Simulation summary

crystal & space group & functional & result \\
\hline
La$_2$AgZn$_4$Si$_3$ & P-4m2 & DFT (r2SCAN) & electrons per atom (filled shells, Zn 3d) 9.9; band centre from the Fermi level (filled shells, Zn 3d) -7.96 eV; electrons per atom (filled shells, Si 3p) 3.6; band centre from the Fermi level (filled shells, Si 3p) -3.23 eV \\
TiNb$_3$Mo$_4$ & Pmmm & DFT (r2SCAN) & electrons per atom (filled shells, Ti 3d) 2.8; band centre from the Fermi level (filled shells, Ti 3d) -1.35 eV; electrons per atom (filled shells, Nb 4d) 4.2; band centre from the Fermi level (filled shells, Nb 4d) -2.07 eV; electrons per atom (filled shells, Mo 4d) 5.3; band centre from the Fermi level (filled shells, Mo 4d) -1.89 eV \\